First-principles data

PTaO4 [Cm] was studied in HSE, where its cell volume V equals 161.6 Å³, its number of atoms in the cell equals 12 and its volume per atom equals 13.47 Å³. Rh2Cu [I4/mmm] was studied in PET-OMat-S (machine-learned potential), where its cell volume V equals 80.77 Å³ and its number of formula units Z equals 2. Al4SnSiTe2 [I-4] was studied in HSE, where its cell volume V (16 atoms) equals 451.5 Å³ and its volume per atom equals 28.22 Å³. Sr4PbS5 [I4/m] was studied in rev-vdW-DF2, where its cell volume V equals 552.7 Å³, its number of atoms in the cell equals 20 and its volume per atom equals 27.64 Å³. Bi2SSe2 [R-3m] was studied in LDA, where its cell volume V (hexagonal axes, Z = 3) equals 394.4 Å³. Within r²SCAN, MoBe2 [Fd-3m] is found to have a cell volume V (Z = 8) of 248.6 Å³ and a volume per atom of 10.36 Å³. Fe3GeTe2 [P63/mmc] was studied in rVV10, where its cell volume V (12 atoms) equals 238.9 Å³. Within GGA-PBEsol, gamma-SnF2 [P41212] is found to have a cell volume V of 210.3 Å³, a number of atoms in the cell of 12 and a volume per atom of 17.52 Å³. LaAlO3 [R3m] was studied in SevenNet-0+D3(BJ) (machine-learned potential), where its cell volume V (hexagonal axes) equals 201.2 Å³ and its number of formula units Z equals 3. Within HSE, delta-NaAsSe2 is found to have a cell volume V of 1763 Å³ and a number of formula units Z of 16. Within rVV10, NbW7 [Im-3m] is found to have a cell volume V of 264.9 Å³ and a number of formula units Z of 2. Within GGA-PBEsol, Y2C [P-3m1] is found to have a cell volume V (Z = 1) of 67.38 Å³. Within r²SCAN, BeZn4Te5 [R3m] is found to have a cell volume V (hexagonal axes) of 821.9 Å³, a number of formula units Z of 3 and a volume per atom of 27.40 Å³. Within r2SCAN+U, MnIn2VCl6 [P-1] is found to have a cell volume V of 248.3 Å³ and a number of formula units Z of 1. Bi5As4Te [Immm] was studied in GGA-PBEsol, where its cell volume V equals 550.9 Å³ and its number of formula units Z equals 2. Y2Zn3Ge4 [Cmce] was studied in r²SCAN, where its cell volume V equals 673.2 Å³ and its number of formula units Z equals 4.